{"formula": "Sc3AgIn2", "sg": "P-3m1", "xc": "HSEsol", "density of states within about 0.4 eV of the Fermi level [states/eV per atom]": 0.527}
{"formula": "La₆CoRuIn₂", "sg": "Fm3̄m, No. 225", "xc": "r2SCAN", "computed band gap [eV]": 0.00}